Calculated properties

Formula	Symmetry	System	Theory	Magnetic moment [μB per atom]
cubic La3Pd6Zn2	Im-3m, #229	-	r2SCAN	0.06
BaC2	I-4m2	-	r2SCAN	0.00
cubic magnesia (MgO)	F-43m, #216	-	HSE06	0.00
cubic TaCoCuAl	F-43m, #216	-	r2SCAN	0.00
triclinic KMg(SO4)2	P-1, #2	-	r2SCAN	0.08
orthorhombic TiMnH	Pmma, #51	-	r2SCAN	0.00
cubic UPb	Pm-3m, #221	-	WC	1.63
monoclinic Cr2SnF8	P2/c, #13	-	r2SCAN	0.00
hexagonal La4FeOS6	P63mc, #186	-	r2SCAN	0.33
orthorhombic Ta3W2Cr	Cmmm, #65	-	r2SCAN	0.00
hexagonal Ta3SbS6	P6322, #182	-	r2SCAN	0.00
tetragonal NbCo4Al3	I4/mmm, #139	+1% biaxial strain in the (001) plane	PBEsol	0.26
tetragonal Ta5CrFe4	P4/mmm, #123	-	r2SCAN	0.31
Sr6CuRu2O12	C2/m	-	r2SCAN	0.00
tetragonal VFe4Pt5	P4/mmm, #123	-	r2SCAN	0.00
IrGe4	P3121	-	r2SCAN	0.00